Computed values

Task: estimate the HSE06 result for MnCoNiTl (space group No. 216).
Answer: computed band gap Eg 0.00 eV

Task: estimate the HSE06 result for BaSr2AsN (space group No. 123).
Answer: computed band gap Eg 0.50 eV